compound & symmetry & functional & result \\
\hline
zinc-blende beryllium telluride & - & GFN1-xTB (tight binding) & volume of the conventional unit cell (8 atoms) 171.4 Å³; volume per atom 21.42 Å³ \\
sodium trivanadate & C2/c, no. 15 & r2SCAN+U & volume of the conventional unit cell 515.0 Å³; number of atoms in the cell 48 \\
Al1 Mn2 Sn1 & P4/mmm, no. 123 & DFT (PBEsol) & volume of the conventional unit cell 57.42 Å³; number of formula units Z 1; volume per atom 14.35 Å³ \\
Pt4 Si3 V1 & Pm, no. 6 & DFT (PBEsol) & volume of the conventional unit cell (8 atoms) 118.8 Å³ \\
chalcopyrite magnesium silicon phosphide & I-42d, no. 122 & DFT (PBE) & volume of the conventional unit cell 342.3 Å³; number of atoms in the cell 16 \\
WReSi4 & P4/mmm & DFT (r2SCAN) & volume of the conventional unit cell (6 atoms) 79.38 Å³ \\
nickel disulfide & Pnnm, no. 58 & DFT-LDA & volume of the conventional unit cell (Z = 2) 83.97 Å³ \\
As3 Ga4 N1 & Amm2, no. 38 & r2SCAN+D3(BJ) & volume of the conventional unit cell 309.6 Å³; number of formula units Z 2 \\
Ba1 Cl6 La1 Na1 & P3, no. 143 & DFT (r2SCAN) & volume of the conventional unit cell 236.1 Å³; number of atoms in the cell 9 \\
InAl3N2P2 & Pm & PET-OMat-S (machine-learned potential) & volume of the conventional unit cell 130.0 Å³; number of formula units Z 1; volume per atom 16.25 Å³ \\
Co4 Fe1 Mn2 W1 & P4/mmm, no. 123 & DFT (r2SCAN) & volume of the conventional unit cell 97.60 Å³; number of formula units Z 1 \\
AuIn2 & Fm-3m & MS2 & volume of the conventional unit cell (12 atoms) 275.2 Å³; volume per atom 22.93 Å³ \\